At the r2SCAN level, LuNiSn (Pnma) shows a bulk modulus K of 105 GPa.
At the a learned potential level, amorphous gallium-arsenic-tellurium (14 at.% Ga, 7 at.% As and 79 at.% Te) shows a ρ of 5.500 g/cm³, a number density n of 28.602 atoms/nm³ and a MCN of 2.603.
At the r2SCAN shifted to the HSE06 gap level, Ce(IO<sub>3</sub>)<sub>3</sub> (P2<sub>1</sub>/c) shows a zero-frequency electronic refractive index of 1.92, an electronic dielectric constant of 3.70, an optical constant n at 589 nm of 1.96, a zero-frequency electronic birefringence Δn(0) of 0.090, a birefringence value (Δn) at λ = 589 nm of 0.098 and a constringence of 36.
According to r2SCAN, CoNi<sub>5</sub>Al<sub>6</sub> (Cmmm) has a ΔH<sub>f</sub> of -0.65 eV atom⁻¹.
According to r2SCAN, Ti<sub>2</sub>AgAl<sub>3</sub> (R-3m) has a bulk modulus K of 121 GPa.
According to r2SCAN, Y2Cu7Ga3 (P2/m) has a bare Drude plasma energy of 5.23 eV, a lowest principal unscreened plasma frequency of 4.73 eV, a lowest plasmon energy ħω_pl of 13.86 eV, a negative of the ratio of the real to the imaginary part of the permittivity at 633 nm of 0.91, a solar absorptance at zero transmittance of 34 % and a daylight transmission at 10 nm thickness of 45 %.
At the r2SCAN with HSE06 band edges level, Ho on CdSe(10-10) (remark: this method failed a lab check: a barrier's change between two contacts on one III–V crystal; this method failed a lab check: a barrier's change between two nitrides or other such compounds on Si or Ge; 4f levels left out) shows an n-SBH of -0.503 eV and a p-SBH of 1.92 eV.
At the BEEF-vdW, on RPBE's structures level, the (112) surface of Cu4O3 (I41/amd) (remark: relaxed again to a volume 9% larger than its try's) shows a BEEF-vdW oxygen adsorption energy E<sub>ads</sub> of 1.75 eV, a ΔE_OH* (BEEF-vdW) of -0.06 eV and a BEEF-vdW adsorption energy difference E<sub>ads</sub>(O) − E<sub>ads</sub>(OH) of 1.81 eV.
According to r2SCAN, CsCl-type OsSi has a ΔH<sub>f</sub> of -0.34 eV atom⁻¹. Measurements on OsSi (P213) find a formation enthalpy of -65.2 kJ/mol (298 K).
According to r2SCAN+rVV10, BiGeSe<sub>3</sub> (R-3) (spin-unpolarized) has a ΔH<sub>f</sub> of -0.38 eV atom⁻¹.
According to r2SCAN+rVV10, against HSE06's band edges, a Sn atom occupying an As lattice site (Sn<sub>As</sub>) in Ba<sub>3</sub>TaAs<sub>3</sub>O (Pnma) has an acceptor energy level E<sub>A</sub> measured from the top of the valence band of 0.86 eV, an ionisation energy of the defect's deepest level with respect to the closer band edge of 0.78 eV, a defect emission peak energy of 0.58 eV and a classical capture barrier of 0.43 eV.
According to r2SCAN+rVV10, RbBeSnCl<sub>5</sub> (C2/c) has a hull distance of 75 meV per atom, an atomization energy per atom of 3.48 eV atom⁻¹, a mass density of 2.84 g/cm³ and a DFT+SOC formation energy of -1.637 eV atom⁻¹.